DFT results

TiCo6P4 in P-6m2
functional: DFT-r2SCAN
bulk modulus: 233 GPa